First-principles data

YbSe₂ in P4/nmm, tetragonal
functional: r2SCAN
ε2 at 3 eV excluding the intraband (Drude) term: 1.4
ε2 at 5 eV excluding the intraband (Drude) term: 9.0

CuNi₂(PO₄)₂ in P1̄, triclinic
functional: HSE06
high-frequency dielectric constant ε∞: 3.21
refractive index (RI): 1.79
birefringence Δn: 0.099
below-bandgap Fresnel reflectance: 0.080
electronic part of the polarisability (αel): 14.4 Å³ per formula unit

YIrSb in Pnma
functional: r2SCAN
average atomic basin volume of yttrium from Bader analysis: 15.2 Å³
average atomic basin volume of iridium from Bader analysis: 26.1 Å³
average atomic basin volume of antimony from Bader analysis: 22.4 Å³

PuBr5Cl in Cm
functional: r2SCAN+rVV10
magnetic moment per atom: 0.0 μ_B/atom